First-principles data

At the DFT (r2SCAN) level, CaGe6N8 (space group Imm2) shows a magnetic moment per atom of 0.00 μ_B/atom.
According to r²SCAN+U+rVV10, TlPbFe2I8 (space group P1) has an average volume per atom of 41.7 Å³ per atom.